Simulation summary

When rhombohedral CdCl₆Pd (R3) is calculated with r2SCAN+rVV10, the reaction energy for Cl₂ evolution is 0.89 eV per molecule and the relative mass loss Δm/m0 for the first Cl₂ release step is 8.2 %.